Computed values

| crystal | symmetry | method | result |
|---|---|---|---|
| YZr2Ru3 | P4/mmm | r²SCAN | interband ε_2 at 3 eV 18; interband ε_2 at 5 eV 12 |
| CsRbAgP | P21/m | revM11 | computed VBM–CBM gap 5.92 eV |